Calculated properties

## trigonal BaCa2S3 in P-3m1, hole carriers
HSE06 + SOC results
absolute Seebeck coefficient S(T = 600 K) at doping level N = 1e+18 cm⁻³: 619 μV/K
absolute Seebeck coefficient S(T = 600 K) at doping level N = 1e+19 cm⁻³: 423 μV/K
absolute Seebeck coefficient S(T = 600 K) at doping level N = 1e+20 cm⁻³: 241 μV/K
absolute Seebeck coefficient S(T = 600 K) at doping level N = 1e+21 cm⁻³: 102 μV/K

## In2Sn3S7 in P21/m, holes
r²SCAN + SOC results
remark: The undoped crystal's own electrons and holes change the coefficient by 10 μV/K or more up to 10¹⁸ per cm³ at 600 K and up to 10¹⁹ at 900 K, and the second set's often at heavier doping and lower temperature too. Those values hang on the gap, and on giving electrons and holes the same relaxation time. r2SCAN usually makes a gap too narrow. HSE06 gives these bands a gap of 1.02 eV
absolute Seebeck coefficient S(T = 600 K) at doping level N = 1e+18 cm⁻³: 533 μV/K
absolute Seebeck coefficient S(T = 600 K) at doping level N = 1e+19 cm⁻³: 390 μV/K
absolute Seebeck coefficient S(T = 600 K) at doping level N = 1e+20 cm⁻³: 196 μV/K

## monoclinic NbS4 in C2/c, electron transport
r²SCAN + SOC results
remark: The undoped crystal's own electrons and holes change the coefficient by 10 μV/K or more up to 10¹⁸ per cm³ at 900 K, and the second set's often at heavier doping and lower temperature too. Those values hang on the gap, and on giving electrons and holes the same relaxation time. r2SCAN usually makes a gap too narrow
absolute Seebeck coefficient S(T = 600 K) at doping level N = 1e+18 cm⁻³: -678 μV/K
absolute Seebeck coefficient S(T = 600 K) at doping level N = 1e+19 cm⁻³: -480 μV/K
absolute Seebeck coefficient S(T = 600 K) at doping level N = 1e+20 cm⁻³: -287 μV/K
absolute Seebeck coefficient S(T = 600 K) at doping level N = 1e+21 cm⁻³: -121 μV/K

## orthorhombic Ca4(CN2)N2 in Pnma, hole carriers
HSE06 + SOC results
absolute Seebeck coefficient S(T = 600 K) at doping level N = 1e+18 cm⁻³: 756 μV/K
absolute Seebeck coefficient S(T = 600 K) at doping level N = 1e+19 cm⁻³: 558 μV/K
absolute Seebeck coefficient S(T = 600 K) at doping level N = 1e+20 cm⁻³: 359 μV/K
absolute Seebeck coefficient S(T = 600 K) at doping level N = 1e+21 cm⁻³: 160 μV/K

## orthorhombic SrAlH5 in Pbcm, hole carriers
HSE06 + SOC results
absolute Seebeck coefficient S(T = 600 K) at doping level N = 1e+18 cm⁻³: 586 μV/K
absolute Seebeck coefficient S(T = 600 K) at doping level N = 1e+19 cm⁻³: 392 μV/K
absolute Seebeck coefficient S(T = 600 K) at doping level N = 1e+20 cm⁻³: 229 μV/K
absolute Seebeck coefficient S(T = 600 K) at doping level N = 1e+21 cm⁻³: 151 μV/K

## rhombohedral Bi2S3 in R-3c, electron transport
r²SCAN + SOC results
remark: The undoped crystal's own electrons and holes change the coefficient by 10 μV/K or more up to 10¹⁸ per cm³ at 600 K and up to 10¹⁹ at 900 K, and the second set's often at heavier doping and lower temperature too. Those values, of which some even have their sign reversed, hang on the gap, and on giving electrons and holes the same relaxation time. r2SCAN usually makes a gap too narrow. HSE06 gives these bands a gap of 0.86 eV
absolute Seebeck coefficient S(T = 600 K) at doping level N = 1e+18 cm⁻³: -584 μV/K
absolute Seebeck coefficient S(T = 600 K) at doping level N = 1e+19 cm⁻³: -497 μV/K
absolute Seebeck coefficient S(T = 600 K) at doping level N = 1e+20 cm⁻³: -301 μV/K
absolute Seebeck coefficient S(T = 600 K) at doping level N = 1e+21 cm⁻³: -116 μV/K

## monoclinic La3Si3Cl2 in C2/m, hole carriers
HSE06 + SOC results
absolute Seebeck coefficient S(T = 600 K) at doping level N = 1e+18 cm⁻³: -12 μV/K
absolute Seebeck coefficient S(T = 600 K) at doping level N = 1e+19 cm⁻³: -12 μV/K
absolute Seebeck coefficient S(T = 600 K) at doping level N = 1e+20 cm⁻³: -12 μV/K
absolute Seebeck coefficient S(T = 600 K) at doping level N = 1e+21 cm⁻³: -23 μV/K

## tetragonal BeZnGe2As4 in I-42m, hole carriers
HSE06 + SOC results
absolute Seebeck coefficient S(T = 600 K) at doping level N = 1e+18 cm⁻³: 284 μV/K
absolute Seebeck coefficient S(T = 600 K) at doping level N = 1e+19 cm⁻³: 325 μV/K
absolute Seebeck coefficient S(T = 600 K) at doping level N = 1e+20 cm⁻³: 176 μV/K
absolute Seebeck coefficient S(T = 600 K) at doping level N = 1e+21 cm⁻³: 69 μV/K

## Y2P4O13 in C2221, electrons
HSE06 + SOC results
absolute Seebeck coefficient S(T = 600 K) at doping level N = 1e+18 cm⁻³: -506 μV/K
absolute Seebeck coefficient S(T = 600 K) at doping level N = 1e+19 cm⁻³: -310 μV/K
absolute Seebeck coefficient S(T = 600 K) at doping level N = 1e+20 cm⁻³: -133 μV/K
absolute Seebeck coefficient S(T = 600 K) at doping level N = 1e+21 cm⁻³: -13 μV/K

## orthorhombic BaYCuSe3 in Cmcm, hole carriers
HSE06 + SOC results
absolute Seebeck coefficient S(T = 600 K) at doping level N = 1e+18 cm⁻³: 562 μV/K
absolute Seebeck coefficient S(T = 600 K) at doping level N = 1e+19 cm⁻³: 368 μV/K
absolute Seebeck coefficient S(T = 600 K) at doping level N = 1e+20 cm⁻³: 195 μV/K
absolute Seebeck coefficient S(T = 600 K) at doping level N = 1e+21 cm⁻³: 66 μV/K

## monoclinic AuSn2As3 in Cc, electron transport
HSE06 + SOC results
absolute Seebeck coefficient S(T = 600 K) at doping level N = 1e+18 cm⁻³: -36 μV/K
absolute Seebeck coefficient S(T = 600 K) at doping level N = 1e+19 cm⁻³: -46 μV/K
absolute Seebeck coefficient S(T = 600 K) at doping level N = 1e+20 cm⁻³: -96 μV/K
absolute Seebeck coefficient S(T = 600 K) at doping level N = 1e+21 cm⁻³: -47 μV/K

## cubic BaSrHfSnO6 in F-43m, hole carriers
HSE06 + SOC results
absolute Seebeck coefficient S(T = 600 K) at doping level N = 1e+18 cm⁻³: 802 μV/K
absolute Seebeck coefficient S(T = 600 K) at doping level N = 1e+19 cm⁻³: 604 μV/K
absolute Seebeck coefficient S(T = 600 K) at doping level N = 1e+20 cm⁻³: 406 μV/K
absolute Seebeck coefficient S(T = 600 K) at doping level N = 1e+21 cm⁻³: 209 μV/K

## monoclinic InTaO3 in C2/m, electron transport
r²SCAN + SOC results
absolute Seebeck coefficient S(T = 600 K) at doping level N = 1e+18 cm⁻³: -601 μV/K
absolute Seebeck coefficient S(T = 600 K) at doping level N = 1e+19 cm⁻³: -404 μV/K
absolute Seebeck coefficient S(T = 600 K) at doping level N = 1e+20 cm⁻³: -218 μV/K
absolute Seebeck coefficient S(T = 600 K) at doping level N = 1e+21 cm⁻³: -83 μV/K

## orthorhombic Ca3GaAs3 in Pnma, hole carriers
HSE06 + SOC results
absolute Seebeck coefficient S(T = 600 K) at doping level N = 1e+18 cm⁻³: 498 μV/K
absolute Seebeck coefficient S(T = 600 K) at doping level N = 1e+19 cm⁻³: 307 μV/K
absolute Seebeck coefficient S(T = 600 K) at doping level N = 1e+20 cm⁻³: 151 μV/K
absolute Seebeck coefficient S(T = 600 K) at doping level N = 1e+21 cm⁻³: 42 μV/K

## rhombohedral Sr3YRhO6 in R-3c, electron transport
r²SCAN + SOC results
remark: The electrons are so heavy that they may hop rather than move in bands, which the calculation assumes
absolute Seebeck coefficient S(T = 600 K) at doping level N = 1e+18 cm⁻³: -845 μV/K
absolute Seebeck coefficient S(T = 600 K) at doping level N = 1e+19 cm⁻³: -647 μV/K
absolute Seebeck coefficient S(T = 600 K) at doping level N = 1e+20 cm⁻³: -448 μV/K
absolute Seebeck coefficient S(T = 600 K) at doping level N = 1e+21 cm⁻³: -251 μV/K

## trigonal AsTe in P-3m1, electron transport
r²SCAN + SOC results
remark: The undoped crystal's own electrons and holes change the coefficient by 10 μV/K or more up to 10²⁰ per cm³ at 300 K, up to 10²⁰ at 600 K and up to 10²⁰ at 900 K, and the second set's often at heavier doping and lower temperature too. Those values hang on the overlap, and on giving electrons and holes the same relaxation time. r2SCAN can close a real gap
absolute Seebeck coefficient S(T = 600 K) at doping level N = 1e+20 cm⁻³: -87 μV/K
absolute Seebeck coefficient S(T = 600 K) at doping level N = 1e+21 cm⁻³: -77 μV/K